Calculated properties

Li4AsN3 in Ibca by r2SCAN meta-GGA -> bulk modulus B_0 95 GPa